DFT results

TlZnMoF6 (#74) / r²SCAN+U / energy above the convex hull: 9 meV/atom / ρ_calc: 5.22 g cm⁻³ / heat of formation with spin-orbit effects included: -2.525 eV per atom
K2SnTe3O12 (#166) / r2SCAN / energy above the convex hull: 0.0 meV/atom / atomization energy per atom: 3.97 eV per atom / ρ_calc: 4.86 g cm⁻³ / heat of formation with spin-orbit effects included: -1.413 eV per atom
Na2CeSn3Se6 (#12) / r²SCAN+rVV10 / energy above the convex hull: 45 meV/atom / atomization energy per atom: 3.81 eV per atom / ρ_calc: 5.29 g cm⁻³ / heat of formation with spin-orbit effects included: -1.036 eV per atom
Sr4BiSbO (#107) / r²SCAN+rVV10 / energy above the convex hull: 0.0 meV/atom / atomization energy per atom: 4.07 eV per atom / ρ_calc: 5.36 g cm⁻³ / heat of formation with spin-orbit effects included: -1.783 eV per atom
ZrFeRuSn (#216) / r2SCAN / energy above the convex hull: 159 meV/atom / atomization energy per atom: 5.30 eV per atom / ρ_calc: 9.23 g cm⁻³ / heat of formation with spin-orbit effects included: -0.317 eV per atom
Rb3Sr2UO6 (#12) / r²SCAN+U / energy above the convex hull: 0.0 meV/atom / ρ_calc: 5.65 g cm⁻³
CrGeSe3 (#11) / r²SCAN+rVV10 / energy above the convex hull: 47 meV/atom / atomization energy per atom: 3.71 eV per atom / ρ_calc: 5.52 g cm⁻³
BaFeI4 (#98) / r²SCAN+U+rVV10 / energy above the convex hull: 82 meV/atom / ρ_calc: 4.19 g cm⁻³ / heat of formation with spin-orbit effects included: -1.164 eV per atom